Computed values

Task: estimate the HSE06 + SOC result for YSeS (Immm).
Answer: thermopower S (undoped, T = 600 K) -776 μV/K and thermopower S (undoped, T = 900 K) -549 μV/K

Q: What does r2SCAN + SOC give for TeSe₂ (R3̄m) (remark: The undoped crystal's own electrons and holes change the coefficient by 10 μV/K or more up to 10¹⁹ per cm³ at 300 K, up to 10²⁰ at 600 K and up to 10²⁰ at 900 K, and the second set's often at heavier doping and lower temperature too. Those values, of which some even have their sign reversed, hang on the gap, and on giving electrons and holes the same relaxation time. r2SCAN usually makes a gap too narrow. HSE06 gives these bands a gap of 0.25 eV)?
A: The Seebeck coefficient Sa of the undoped material at 300 K is -119 μV/K, the Seebeck coefficient Sa of the undoped material at 600 K is -35 μV/K, the Seebeck coefficient Sa of the undoped material at 900 K is -24 μV/K, the Seebeck tensor component Scc at 300 K without doping is -40 μV/K, the Seebeck tensor component Scc at 600 K without doping is 47 μV/K and the Seebeck tensor component Scc at 900 K without doping is 93 μV/K.